Calculated properties

Task: estimate the r²SCAN result for the (011) surface of SrZn2AlGe (Imm2) (ending in half a plane of Sr over Zn).
Answer: work function φ 2.40 eV

Task: estimate the r²SCAN result for the (310) surface of Pd5B2 (C2/c).
Answer: work function φ 4.89 eV

Task: estimate the r²SCAN result for orthorhombic Y4CS2 (110) (Cmmm, no. 65) (top layer S, then 2 Y).
Answer: work function φ 4.51 eV

Q: What does r²SCAN give for tetragonal Pt5InP (100) (P4/mmm, no. 123) (top layer Pt3P, then Pt2In)?
A: The work function φ is 5.41 eV.

Task: estimate the r²SCAN result for tetragonal RhIr3 (101) (I4/mmm, no. 139) (top layer Rh, then Ir).
Answer: work function φ 4.69 eV

Q: What does r²SCAN give for the (110) surface of ThAu (Cmcm) (ending in Th over Au)?
A: The work function φ is 2.91 eV.

Q: What does r²SCAN give for tetragonal Ta4MoFe (100) (P4/mmm, no. 123) (top layer Ta2Mo, then Ta2Fe)?
A: The work function φ is 3.91 eV.

Q: What does r²SCAN give for orthorhombic Co3B (121) (Pnma, no. 62)?
A: The work function φ is 4.76 eV.

Q: What does r²SCAN give for the (100) surface of MnCo5Al4 (P4/mmm) (ending in 5 Co over MnAl4)?
A: The work function φ is 4.24 eV.

Task: estimate the r²SCAN result for the (10-10) surface of YMgZn (P-62m) (ending in Zn over Y).
Answer: work function φ 3.69 eV

Q: What does r²SCAN give for cubic Fe6CoPt (312) (Pm-3, no. 200)?
A: The work function φ is 4.19 eV.

Q: What does r²SCAN give for hexagonal PrCuCd (0001) (P-62m, no. 189) (top layer Pr3Cu, then Cu2Cd3)?
A: The work function φ is 2.88 eV.

Q: What does r²SCAN give for orthorhombic AgCu5 (010) (Cmmm, no. 65) (16.4 Å thick film)?
A: The work function φ is 4.49 eV.

Q: What does r²SCAN give for the (101) surface of ErOsIr (Imma)?
A: The work function φ is 3.00 eV.

Task: estimate the r²SCAN result for hexagonal TiMoN2 (10-12) (P63/mmc, no. 194).
Answer: work function φ 4.18 eV

Q: What does r²SCAN give for ThCr2Si2-type BaRh2As2 (103) (I4/mmm, no. 139) (top layer Rh, then As)?
A: The work function φ is 3.67 eV.